## Sr3Ta2ZrO9 (P-3m1)
revTPSS results
conventional cell volume (Z = 1): 204.4 Å³

## Nb2Ti2CN2 (Imm2)
DFT (r2SCAN) results
unit-cell volume (Z = 2): 162.9 Å³

## MgLuNO (P4/mmm)
HISS results
unit cell volume: 47.38 Å³
number of atoms in the cell: 4
volume per atom: 11.84 Å³

## La3In4Ge2 (C2/m)
DFT (r2SCAN) results
unit cell volume (Z = 2): 502.0 Å³

## alpha-CaF2
vdW-DF-cx results
unit cell volume: 163.0 Å³
number of formula units Z: 4
volume per atom: 13.58 Å³

## Na2YAuF6 (Fm-3m)
DFT-PBE results
cell volume V: 781.5 Å³
number of atoms in the cell: 40

## Ge2S3Te (Pm)
rVV10 results
cell volume: 138.8 Å³
number of atoms in the cell: 6

## 8H-ZnS
DFT (LDA) results
conventional cell volume (Z = 8): 303.3 Å³
volume per atom: 18.95 Å³